{"formula": "Mg₂V₂O₇", "sg": "C2/c", "xc": "r2SCAN meta-GGA", "vibrational free energy F_vib at T = 50 K [meV atom⁻¹]": 77, "vibrational free energy F_vib at T = 100 K [meV atom⁻¹]": 76, "vibrational free energy F_vib at T = 200 K [meV atom⁻¹]": 68, "vibrational free energy F_vib at T = 298 K [meV atom⁻¹]": 52, "vibrational free energy F_vib at T = 600 K [meV atom⁻¹]": -28, "vibrational free energy F_vib at T = 1000 K [meV atom⁻¹]": -188}
{"formula": "antifluorite Na₂O", "xc": "r2SCAN meta-GGA", "vibrational free energy F_vib at T = 50 K [meV atom⁻¹]": 45, "vibrational free energy F_vib at T = 100 K [meV atom⁻¹]": 44, "vibrational free energy F_vib at T = 200 K [meV atom⁻¹]": 32, "vibrational free energy F_vib at T = 298 K [meV atom⁻¹]": 12, "vibrational free energy F_vib at T = 600 K [meV atom⁻¹]": -92, "vibrational free energy F_vib at T = 1000 K [meV atom⁻¹]": -289}
{"formula": "ordered MgTe₀.₅S₀.₅", "sg": "I4̄2d", "xc": "r²SCAN+rVV10", "vibrational free energy F_vib at T = 50 K [meV atom⁻¹]": 37, "vibrational free energy F_vib at T = 100 K [meV atom⁻¹]": 33, "vibrational free energy F_vib at T = 200 K [meV atom⁻¹]": 15, "vibrational free energy F_vib at T = 298 K [meV atom⁻¹]": -12, "vibrational free energy F_vib at T = 600 K [meV atom⁻¹]": -139, "vibrational free energy F_vib at T = 1000 K [meV atom⁻¹]": -366}
{"formula": "In₇S₁₀", "sg": "R32", "xc": "r²SCAN+rVV10", "vibrational free energy F_vib at T = 50 K [meV atom⁻¹]": 35, "vibrational free energy F_vib at T = 100 K [meV atom⁻¹]": 30, "vibrational free energy F_vib at T = 200 K [meV atom⁻¹]": 9, "vibrational free energy F_vib at T = 298 K [meV atom⁻¹]": -21, "vibrational free energy F_vib at T = 600 K [meV atom⁻¹]": -157, "vibrational free energy F_vib at T = 1000 K [meV atom⁻¹]": -396}
{"formula": "Ca2RuSbO6", "sg": "P21/c", "xc": "r2SCAN meta-GGA", "vibrational free energy F_vib at T = 50 K [meV atom⁻¹]": 64, "vibrational free energy F_vib at T = 100 K [meV atom⁻¹]": 63, "vibrational free energy F_vib at T = 200 K [meV atom⁻¹]": 55, "vibrational free energy F_vib at T = 298 K [meV atom⁻¹]": 39, "vibrational free energy F_vib at T = 600 K [meV atom⁻¹]": -46, "vibrational free energy F_vib at T = 1000 K [meV atom⁻¹]": -214}
{"formula": "KMn(SeO₄)₂", "sg": "P1̄", "xc": "r2SCAN meta-GGA", "vibrational free energy F_vib at T = 50 K [meV atom⁻¹]": 70, "vibrational free energy F_vib at T = 100 K [meV atom⁻¹]": 68, "vibrational free energy F_vib at T = 200 K [meV atom⁻¹]": 56, "vibrational free energy F_vib at T = 298 K [meV atom⁻¹]": 37, "vibrational free energy F_vib at T = 600 K [meV atom⁻¹]": -56, "vibrational free energy F_vib at T = 1000 K [meV atom⁻¹]": -235}
{"formula": "KCaUCl₆", "sg": "P3̄1c", "xc": "r²SCAN+U", "vibrational free energy F_vib at T = 50 K [meV atom⁻¹]": 23, "vibrational free energy F_vib at T = 100 K [meV atom⁻¹]": 16, "vibrational free energy F_vib at T = 200 K [meV atom⁻¹]": -10, "vibrational free energy F_vib at T = 298 K [meV atom⁻¹]": -48, "vibrational free energy F_vib at T = 600 K [meV atom⁻¹]": -208, "vibrational free energy F_vib at T = 1000 K [meV atom⁻¹]": -480}
{"formula": "CdO", "sg": "Fm3̄m", "xc": "r2SCAN meta-GGA", "vibrational free energy F_vib at T = 50 K [meV atom⁻¹]": 42, "vibrational free energy F_vib at T = 100 K [meV atom⁻¹]": 39, "vibrational free energy F_vib at T = 200 K [meV atom⁻¹]": 25, "vibrational free energy F_vib at T = 298 K [meV atom⁻¹]": 0.0, "vibrational free energy F_vib at T = 600 K [meV atom⁻¹]": -115, "vibrational free energy F_vib at T = 1000 K [meV atom⁻¹]": -326}
{"formula": "Fe₇Co", "sg": "Im3̄m", "xc": "r2SCAN meta-GGA", "vibrational free energy F_vib at T = 50 K [meV atom⁻¹]": 42, "vibrational free energy F_vib at T = 100 K [meV atom⁻¹]": 40, "vibrational free energy F_vib at T = 200 K [meV atom⁻¹]": 28, "vibrational free energy F_vib at T = 298 K [meV atom⁻¹]": 7, "vibrational free energy F_vib at T = 600 K [meV atom⁻¹]": -101, "vibrational free energy F_vib at T = 1000 K [meV atom⁻¹]": -302}
{"formula": "Cu₂HgGeTeSe₃", "sg": "Cm", "xc": "r²SCAN+rVV10", "vibrational free energy F_vib at T = 50 K [meV atom⁻¹]": 23, "vibrational free energy F_vib at T = 100 K [meV atom⁻¹]": 17, "vibrational free energy F_vib at T = 200 K [meV atom⁻¹]": -9, "vibrational free energy F_vib at T = 298 K [meV atom⁻¹]": -47, "vibrational free energy F_vib at T = 600 K [meV atom⁻¹]": -205, "vibrational free energy F_vib at T = 1000 K [meV atom⁻¹]": -474}
{"formula": "Ba₃Zr₂VO₉", "sg": "C2/m", "xc": "r²SCAN+U", "vibrational free energy F_vib at T = 50 K [meV atom⁻¹]": 55, "vibrational free energy F_vib at T = 100 K [meV atom⁻¹]": 53, "vibrational free energy F_vib at T = 200 K [meV atom⁻¹]": 41, "vibrational free energy F_vib at T = 298 K [meV atom⁻¹]": 21, "vibrational free energy F_vib at T = 600 K [meV atom⁻¹]": -79, "vibrational free energy F_vib at T = 1000 K [meV atom⁻¹]": -268}
{"formula": "MgV2O6", "sg": "Amm2", "xc": "r2SCAN meta-GGA", "vibrational free energy F_vib at T = 50 K [meV atom⁻¹]": 78, "vibrational free energy F_vib at T = 100 K [meV atom⁻¹]": 76, "vibrational free energy F_vib at T = 200 K [meV atom⁻¹]": 67, "vibrational free energy F_vib at T = 298 K [meV atom⁻¹]": 51, "vibrational free energy F_vib at T = 600 K [meV atom⁻¹]": -31, "vibrational free energy F_vib at T = 1000 K [meV atom⁻¹]": -194}